First-principles data

Task: estimate the DFT-HSE06 result for C12H15NO6 [P21].
Answer: calculated band gap 4.22 eV

Q: What does DFT-r2SCAN give for Ca5P4 [Cmce]?
A: The calculated band gap is 0.88 eV.

Task: estimate the HSEsol result for Mg8CdBe7Te16 [I-4].
Answer: calculated band gap 2.78 eV

Task: estimate the DFT-HSE06 result for β-HfMo2O8 [C2/c].
Answer: calculated band gap 4.38 eV